DFT results

Mg3HgSe4 (Pmn21), V on Mg's site, site 4b at 0.25 0.33 0.5 | r2SCAN+rVV10 with HSE06 band edges | emission linewidth at 300 K for hole capture by the 0 charge state: 0.38 eV
Ba<sub>6</sub>SrZr(BO<sub>3</sub>)<sub>6</sub> (R-3, No. 148), Nb replacing Zr (Nb<sub>Zr</sub>) | r2SCAN with HSE06 band edges (remark: further charges may be stable) | emission linewidth at 300 K for hole capture by the 0 charge state: 0.78 eV
TiSn<sub>3</sub>O<sub>8</sub> (Immm, No. 71), Sb replacing Sn (Sb<sub>Sn</sub>), on the 2b lattice site at 0, 0.5, 0.5 | r2SCAN with HSE06 band edges | emission linewidth at 300 K for hole capture by the 0 charge state: 0.56 eV
Ag<sub>2</sub>Ta<sub>4</sub>O<sub>11</sub> (R-3c, No. 167), Ti replacing Ta (Ti<sub>Ta</sub>), 18e (0.36, 0, 0.25) | r2SCAN with HSE06 band edges (remark: further charges may be stable) | photoluminescence linewidth at 300 K for recombination of a conduction-band electron with the defect in charge state 0: 0.61 eV
KSi<sub>2</sub>P<sub>3</sub> (C2/c, No. 15), As replacing Si (As<sub>Si</sub>), frac. coords [0.22, 0.44, 0.63], Wyckoff symbol 8f | r2SCAN with HSE06 band edges | emission linewidth at 300 K for hole capture by the 0 charge state: 0.23 eV
Ti<sub>2</sub>O(PO<sub>4</sub>)<sub>2</sub> (P-1, No. 2), Ta replacing Ti (Ta<sub>Ti</sub>), Wyckoff position 2i (0.28, 0.77, 0.15) | r2SCAN with HSE06 band edges (remark: further charges may be stable) | emission linewidth at 300 K for hole capture by the 0 charge state: 0.84 eV
Sr3Sc2O6 (I4/mmm), Li on Sr's site, site 4e at 0 0 0.18 | r2SCAN with HSE06 band edges (remark: further charges may be stable) | photoluminescence linewidth at 300 K for recombination of a conduction-band electron with the defect in charge state 0: 0.61 eV
Ca<sub>2</sub>Zr<sub>3</sub>O<sub>8</sub> (C2/m, No. 12), interstitial Ca (Ca<sub>i</sub>) | r2SCAN with HSE06 band edges (remark: further charges may be stable) | emission linewidth at 300 K for hole capture by the +1 charge state: 0.67 eV